First-principles data

| Compound | Symmetry | Method | Result |
|---|---|---|---|
| TlScInO2 | R-3m | r2SCAN | net moment 0.00 μB/formula unit |
| AlLi₃Se₃ | P222₁ | r2SCAN+rVV10 | magnetic moment 0.00 μB/formula unit |
| Ag₃Pd₆Te | P2₁/m | r2SCAN | M_tot per f.u. 0.00 μB |
| Mg₇B₁₀O₂ | R-3m | r2SCAN | magnetic moment 0.00 μB per formula unit |